a learned potential gives monoclinic Y3GaTe2 (C2/m) (pair: Ga Te) an energy cost of the most favorable two-atom site exchange from a machine learning interatomic potential, in cells relaxed by that potential and not by DFT of 0.18 eV and a MLIP energy of the most stable alternative ordering relative to the crystal (smallest cells, or any cell if clearly below the crystal, relaxed with the MLIP but not DFT) of -2 meV per atom.